Computed values

With r²SCAN+U, we obtain for BiCrO6Te [#163] (at 600 kelvin) a lattice thermal conductivity along the a axis within a single 100 nm grain of 3.1 W/m·K, a lattice thermal conductivity along the b axis within a single 100 nm grain of 3.1 W/m·K and a single-grain lattice thermal conductivity κl (c axis, 100 nm grain) of 2.3 W/m·K. With r²SCAN+rVV10, we obtain for the hafnium zirconium selenide HfZr2Se6 [#164] (at 600 kelvin) a lattice thermal conductivity along the a axis within a single 100 nm grain of 3.6 W/m·K, a lattice thermal conductivity along the b axis within a single 100 nm grain of 3.6 W/m·K and a single-grain lattice thermal conductivity κl (c axis, 100 nm grain) of 0.41 W/m·K. Calculations on double perovskite CoMnNd2O6 (at 600 kelvin) with r²SCAN+U yield a lattice thermal conductivity along the a axis within a single 100 nm grain of 2.5 W/m·K, a lattice thermal conductivity along the b axis within a single 100 nm grain of 2.1 W/m·K and a single-grain lattice thermal conductivity κl (c axis, 100 nm grain) of 2.6 W/m·K. Calculations on cervantite (O2Sb) (at 600 kelvin) with r2SCAN meta-GGA yield a lattice thermal conductivity along the a axis within a single 100 nm grain of 3.0 W/m·K, a lattice thermal conductivity along the b axis within a single 100 nm grain of 2.0 W/m·K and a single-grain lattice thermal conductivity κl (c axis, 100 nm grain) of 2.2 W/m·K. With r²SCAN+U, we obtain for Sr2FeSbO6 [P21/c] (at 600 K) a lattice thermal conductivity along the a axis within a single 100 nm grain of 1.8 W/m·K, a lattice thermal conductivity along the b axis within a single 100 nm grain of 1.8 W/m·K and a single-grain lattice thermal conductivity κl (c axis, 100 nm grain) of 1.7 W/m·K. With r²SCAN+rVV10, we obtain for Sr3In2P4 [Pnnm] (at 600 K) a lattice thermal conductivity along the a axis within a single 100 nm grain of 0.79 W/m·K, a lattice thermal conductivity along the b axis within a single 100 nm grain of 0.89 W/m·K and a single-grain lattice thermal conductivity κl (c axis, 100 nm grain) of 1.7 W/m·K. Calculations on SrCa2Sb2 [P-3m1] (at 600 K) with r²SCAN+rVV10 yield a lattice thermal conductivity along the a axis within a single 100 nm grain of 1.1 W/m·K, a lattice thermal conductivity along the b axis within a single 100 nm grain of 1.1 W/m·K and a single-grain lattice thermal conductivity κl (c axis, 100 nm grain) of 1.3 W/m·K. With r2SCAN meta-GGA, we obtain for the dysprosium sulfide Dy2S3 [#62] (at 300 kelvin) a lattice thermal conductivity along the a axis within a single 100 nm grain of 2.1 W/m·K, a lattice thermal conductivity along the b axis within a single 100 nm grain of 3.3 W/m·K and a single-grain lattice thermal conductivity κl (c axis, 100 nm grain) of 2.0 W/m·K.